Calculated properties

AlB2-type MnB2, Mn 2p core level, reference: ferromagnetic MnP, in space group 62; r2SCAN; BE relative to E_F: 639.19 eV; core-level shift (CLS): 0.49 eV; core-level binding energy shift due to initial-state effects: 0.30 eV; final-state contribution to the core-level shift: 0.19 eV
La3TiSb5 [P63/mcm], Sb 3d core level, reference: antimony, in space group 166; r2SCAN; BE relative to E_F: 527.22 eV; core-level shift (CLS): -0.98 eV; core-level binding energy shift due to initial-state effects: -1.04 eV; final-state contribution to the core-level shift: 0.06 eV
Mo3Y2Ge4 [Pnma, #62], Ge 3d core level, reference: germanium, in space group 227; r2SCAN; BE relative to E_F: 28.72 eV; core-level shift (CLS): -0.64 eV; core-level binding energy shift due to initial-state effects: -0.39 eV; final-state contribution to the core-level shift: -0.25 eV
NiBaGe [Pnma, #62], Ni 2p core level, reference: NiAl, in space group 221; r2SCAN; BE relative to E_F: 852.31 eV; core-level shift (CLS): -0.49 eV; core-level binding energy shift due to initial-state effects: -0.34 eV; final-state contribution to the core-level shift: -0.15 eV
Cu3SbS4 [Pmn21, #31], Cu 2p core level, reference: copper, in space group 225; r2SCAN; BE relative to E_F: 932.50 eV; core-level shift (CLS): -0.20 eV; core-level binding energy shift due to initial-state effects: -0.80 eV; final-state contribution to the core-level shift: 0.60 eV
Fe2ZrSi2 [I4/mmm, #139], Fe 2p core level, reference: LaFePO, in space group 129; r2SCAN; BE relative to E_F: 707.31 eV; core-level shift (CLS): 0.51 eV; core-level binding energy shift due to initial-state effects: 0.64 eV; final-state contribution to the core-level shift: -0.13 eV
In2Ca6O [Fm-3m, #225], Ca 2p3/2 core level; HSE06; BE relative to E_F: 345.14 eV
Sr2MoO4 [Immm], Sr 3d5/2 core level; r2SCAN+U (remark: The crystal has few states at the Fermi level, so the lifted electron may raise that level in the supercell, and the energy with it. In r2SCAN such crystals' lines lay up to 0.8 eV above those with the electron taken out); BE relative to E_F: 133.42 eV
ordered Zr0.75Ti0.25N [Pm-3m, #221], Zr 3d core level, reference: zirconium, in space group 194; r2SCAN; BE relative to E_F: 179.58 eV; core-level shift (CLS): 0.78 eV; core-level binding energy shift due to initial-state effects: 0.60 eV; final-state contribution to the core-level shift: 0.18 eV
UAuRbSe3 [Cmcm, #63], Au 4f core level, reference: gold, in space group 225; r2SCAN; BE relative to E_F: 83.96 eV; core-level shift (CLS): -0.04 eV; core-level binding energy shift due to initial-state effects: -0.15 eV; final-state contribution to the core-level shift: 0.11 eV
NiPt3Si4 [P21/m], Si 2p core level, reference: silicon, in space group 227; r2SCAN; BE relative to E_F: 100.00 eV; core-level shift (CLS): 1.21 eV; core-level binding energy shift due to initial-state effects: 1.61 eV; final-state contribution to the core-level shift: -0.40 eV
Nb5Se4 [I4/m], Se 3d core level, reference: 2H-NbSe2, in space group 194; r2SCAN; BE relative to E_F: 55.18 eV; core-level shift (CLS): 2.08 eV; core-level binding energy shift due to initial-state effects: 1.95 eV; final-state contribution to the core-level shift: 0.13 eV
MnB [Cmcm], Mn 2p core level, reference: ferromagnetic MnP, in space group 62; r2SCAN; BE relative to E_F: 638.60 eV; core-level shift (CLS): -0.10 eV; core-level binding energy shift due to initial-state effects: -0.34 eV; final-state contribution to the core-level shift: 0.25 eV
Ni2NbAl [Fm-3m], Nb 3d core level, reference: niobium, in space group 229; r2SCAN; BE relative to E_F: 203.51 eV; core-level shift (CLS): 1.21 eV; core-level binding energy shift due to initial-state effects: 1.27 eV; final-state contribution to the core-level shift: -0.06 eV
SnHgCu2Te4 [I-42m, #121], Te 3d core level, reference: NiTe2, in space group 164; r2SCAN; BE relative to E_F: 573.06 eV; core-level shift (CLS): 0.44 eV; core-level binding energy shift due to initial-state effects: -0.27 eV; final-state contribution to the core-level shift: 0.71 eV
C40 TaSi2, Si 2p core level, reference: silicon, in space group 227; r2SCAN; BE relative to E_F: 99.22 eV; core-level shift (CLS): 0.43 eV; core-level binding energy shift due to initial-state effects: 0.75 eV; final-state contribution to the core-level shift: -0.31 eV
ZnPtSc [Cmcm, #63], Pt 4f core level, reference: platinum, in space group 225; r2SCAN; BE relative to E_F: 71.96 eV; core-level shift (CLS): 0.89 eV; core-level binding energy shift due to initial-state effects: 0.20 eV; final-state contribution to the core-level shift: 0.69 eV
Rh2SrP2 [I4/mmm, #139], P 2p3/2 core level; HSE06; BE relative to E_F: 129.46 eV
Mn2CoSn [Imm2], Co 2p core level, reference: CoTe2, in space group 164; r2SCAN; BE relative to E_F: 778.18 eV; core-level shift (CLS): 0.12 eV; core-level binding energy shift due to initial-state effects: 0.77 eV; final-state contribution to the core-level shift: -0.65 eV
InPtBa2O6 [R-3m, #166], Pt 4f core level, reference: platinum, in space group 225; r2SCAN; BE relative to E_F: 72.85 eV; core-level shift (CLS): 1.78 eV; core-level binding energy shift due to initial-state effects: 1.64 eV; final-state contribution to the core-level shift: 0.15 eV
FeLaSi2 [Cmcm, #63], Fe 2p core level, reference: LaFePO, in space group 129; r2SCAN; BE relative to E_F: 706.91 eV; core-level shift (CLS): 0.11 eV; core-level binding energy shift due to initial-state effects: 0.18 eV; final-state contribution to the core-level shift: -0.07 eV